First-principles data

Sr₂Ca₅Mg in I4/mmm was studied in r²SCAN, where its field gradient Vzz (Sr) equals -1.82 ×10²¹ V/m², its field gradient's asymmetry (Sr) equals 0.00, its quadrupole coupling size (Sr) equals 13.4 MHz and its highest NQR line (Sr) equals 2.23 MHz.
Within r²SCAN+U, TlNpSn2Cl8 in P-1 is found to have a field gradient Vzz (Tl) of -7.78 ×10²¹ V/m², a field gradient's asymmetry (Tl) of 0.35, a field gradient Vzz (Sn) of -14.8 ×10²¹ V/m² and a field gradient's asymmetry (Sn) of 0.19.
Ir₃Ge₂P₂ in P2₁/c was studied in r²SCAN, where its field gradient Vzz (Ge) equals 13.6 ×10²¹ V/m², its field gradient's asymmetry (Ge) equals 0.73, its quadrupole coupling size (Ge) equals 64.3 MHz, its highest NQR line (Ge) equals 10.2 MHz, its field gradient Vzz (P) equals 6.72 ×10²¹ V/m² and its field gradient's asymmetry (P) equals 0.42.
Within r²SCAN, FePt₃Zn in C2/c is found to have a field gradient Vzz (Fe) of -2.19 ×10²¹ V/m², a field gradient Vzz (Zn) of -2.38 ×10²¹ V/m², a field gradient's asymmetry (Zn) of 0.20, a quadrupole coupling size (Zn) of 7.02 MHz and a highest NQR line (Zn) of 2.09 MHz.
Nb₄CoRu₅ in C2/m was studied in r²SCAN, where its field gradient Vzz (Co) equals 4.14 ×10²¹ V/m², its field gradient's asymmetry (Co) equals 0.50, its quadrupole coupling size (Co) equals 42.1 MHz and its highest NQR line (Co) equals 8.78 MHz.
Within r²SCAN+rVV10, titanium(IV) selenide (TiSe₂) in R3̄m is found to have a field gradient Vzz (Ti) of -2.29 ×10²¹ V/m², a field gradient's asymmetry (Ti) of 0.00, a quadrupole coupling size (Ti) of 13.7 MHz, a highest NQR line (Ti) of 2.93 MHz, a field gradient Vzz (Se) of -4.43 ×10²¹ V/m² and a field gradient's asymmetry (Se) of 0.00.
Pu(OH)₂Br in P2₁/m was studied in r²SCAN+U, where its field gradient Vzz (Br) equals 6.96 ×10²¹ V/m², its field gradient's asymmetry (Br) equals 0.51, its quadrupole coupling size (Br) equals 51.9 MHz and its highest NQR line (Br) equals 27.1 MHz.
Within r²SCAN, CaLa₃Ru in Pmmm is found to have a field gradient Vzz (Ca) of -1.31 ×10²¹ V/m², a field gradient's asymmetry (Ca) of 0.74, a quadrupole coupling size (Ca) of 1.29 MHz, a highest NQR line (Ca) of 0.261 MHz, a field gradient Vzz (Ru) of -0.66 ×10²¹ V/m² and a field gradient's asymmetry (Ru) of 0.78.